r2SCAN with HSE06 band edges gives W vacancy in Mg3WN4 (space group Pmn21) (remark: further charges may be stable) an E_ZPL (hole capture, initial charge 0) of 2.73 eV, a lattice reorganization energy λ (h⁺ capture, initial q = 0) of 0.61 eV, an average phonon energy for hole capture in charge state 0 of 60 meV, a HR factor S, lower limit (h⁺ capture, charge state 0) of 10.2, a crossing-point barrier for nonradiative multiphonon hole capture by the center in charge state 0 of 1.85 eV and a luminescence peak if a centre of charge 0 captures a hole radiatively of 2.12 eV.
r2SCAN with HSE06 band edges gives V_{S} in HoCuS₂ (space group Pnma, orthorhombic) (4c (0.3, 0.25, 0.26)) (remark: further charges may be stable) an E_ZPL (hole capture, initial charge +1) of 1.40 eV, a lattice reorganization energy λ (h⁺ capture, initial q = +1) of 0.72 eV, an average phonon energy for hole capture in charge state +1 of 17 meV, a HR factor S, lower limit (h⁺ capture, charge state +1) of 41.7, a crossing-point barrier for nonradiative multiphonon hole capture by the center in charge state +1 of 0.16 eV and a luminescence peak if a centre of charge +1 captures a hole radiatively of 0.68 eV.